Simulation summary

* Tm₂Sn₂O₇ (Fd3̄m, cubic): DFT (r2SCAN) nearest neighbours (Sn–O) 2.04 Å, nearest neighbours (Tm–O) 2.23 Å
* LaOSe (I4/mmm, tetragonal): DFT (r2SCAN) nearest neighbours (Se–Se) 2.37 Å, nearest neighbours (La–O) 2.40 Å